PET-OMat-S (machine-learned potential) gives BeTl2GeTe4 (space group Fmm2) a unit cell volume (Z = 12) of 2953 Å³.

DFT (PBE) gives GaP a volume of the conventional unit cell (Z = 4) of 170.4 Å³.

r2SCAN meta-GGA predicts that cubic Rb2GeW3O12 (space group P4_332) has a cell volume V of 1036 Å³, a number of atoms in the cell of 72 and a volume per atom of 14.39 Å³.

HSE06 hybrid DFT gives orthorhombic MgLa2O4 (space group Cmce) a unit cell volume (Z = 4) of 382.7 Å³ and a volume per atom of 13.67 Å³.

r2SCAN meta-GGA predicts that YGa4BN6 (space group P3m1) has a volume of the conventional unit cell (Z = 1) of 138.1 Å³ and a volume per atom of 11.50 Å³.

r²SCAN+rVV10 predicts that Sn3PoS8 (space group R-3m) has a unit cell volume (hexagonal axes, 36 atoms) of 870.8 Å³ and a volume per atom of 24.19 Å³.

DFT (PBE) predicts that delafossite LaCuO2 (space group R-3m) has a unit cell volume (hexagonal axes) of 220.5 Å³ and a number of atoms in the cell of 12.

r2SCAN meta-GGA gives CaIr2SiPb (space group I4mm) a unit cell volume of 198.5 Å³ and a number of atoms in the cell of 10.

r2SCAN meta-GGA predicts that monoclinic Tl4SiGe3P4 (space group Cm) has a volume of the unit cell (24 atoms) of 615.9 Å³ and a volume per atom of 25.66 Å³.

r²SCAN+rVV10 gives trigonal CdSb2 (space group P-3m1) a unit cell volume (3 atoms) of 82.89 Å³.

DFT (PBE) predicts that orthorhombic Ti3GaB2 (space group Pmmm) has a cell volume V of 148.6 Å³ and a number of atoms in the cell of 12.

MACE-MPA-0 (machine-learned potential) predicts that rhombohedral NaInS2 (space group R-3m) has a volume of the conventional unit cell (hexagonal axes) of 258.1 Å³, a number of formula units Z of 3 and a volume per atom of 21.51 Å³.